According to r2SCAN+rVV10, a film of Yb (100) (Fm-3m) on Al (100) (Fm-3m) has a work of separation (WoS) of 1.88 J/m², a minimum distance across the interface d_min of 2.90 Å and a work function of Yb minus that of Al of -1.68 eV.
According to r2SCAN+rVV10, a film of W (110) (Im-3m) on Ba2SnO4 (001) (I4/mmm) (remark: this method failed a lab check: work of separation) has a work of separation (WoS) of 1.08 J/m².
According to r2SCAN+rVV10, a film of Ca3GeO (121) (Imma) on Ge (110) (Fd-3m) has a work of separation (WoS) of 1.71 J/m² and a minimum distance across the interface d_min of 2.33 Å.
According to r2SCAN+rVV10, a film of Ca3PN (110) (Pm-3m) on NaTmS2 (10-14) (R-3m) has a work of separation (WoS) of 0.91 J/m², a minimum distance across the interface d_min of 2.13 Å and an interface dipole Δ of -1.27 eV.
According to r2SCAN+rVV10, CuAu (101) on top of HfGeO4 (001) (remark: this method failed a lab check: a work of adhesion's change between two substrates) has an interfacial cleavage energy of 0.73 J/m², a metal–substrate work of adhesion Wa (not exceeding 2σ_metal) of 0.73 J/m² and a contact angle (CA) of 119 degrees.
According to r2SCAN+rVV10, a film of MgO (100) (Fm-3m) on B6P (10-11) (R-3m) has a work of separation (WoS) of 0.493 J/m², a minimum distance across the interface d_min of 2.66 Å and an interface dipole Δ of -0.335 eV.
At the r2SCAN+rVV10 level, R-3m Bi4Se3(0001) on R3m MoS2(0001) (remark: this method failed a lab check: work of separation) shows a work of separation (WoS) of 0.303 J/m².
According to r2SCAN+rVV10, a film of NiSi2 (111) (Fm-3m) on BN (0001) (P6_3/mmc) (remark: this method failed a lab check: work of separation) has a work of separation (WoS) of 0.35 J/m².
According to r2SCAN+rVV10, a film of NiB (110) (Cmcm) on CaWO4 (001) (I4_1/a) (remark: this method failed a lab check: work of separation) has a work of separation (WoS) of 0.619 J/m².
At the r2SCAN+rVV10 level, Fm-3m Pd(111) on P-3m1 TiTe2(0001) shows a work of separation (WoS) of 1.70 J/m², a minimum distance across the interface d_min of 2.54 Å and a work function of Pd minus that of TiTe2 of 0.29 eV.
According to r2SCAN+rVV10, a film of IrO2 (110) (P4_2/mnm) on TaB2 (10-12) (P6/mmm) has a work of separation (WoS) of 4.71 J/m², a minimum distance across the interface d_min of 2.05 Å and a work function of IrO2 minus that of TaB2 of 1.86 eV.
According to r2SCAN+rVV10, a film of K2PdCl6 (111) (Fm-3m) on ZnO (0001)B (P6_3mc), coincidence cell 2 has a work of separation (WoS) of 0.880 J/m² and a minimum distance across the interface d_min of 2.41 Å.